Computed values

compound  space group  functional  lowest optical-branch frequency at the BZ center (negative for an imaginary mode) [1/cm]
YNiHgSn2  I-4m2  DFT-PBEsol  -42.69
Y2TaNbSe8  C2  PET-OMAD-S (machine-learned potential)  48.29
AlCoPtTi  I-4m2, tetragonal  PET-OMat-S (machine-learned potential)  109.1
Se6Sn2Zr  P-3m1, trigonal  rev-vdW-DF2  16.12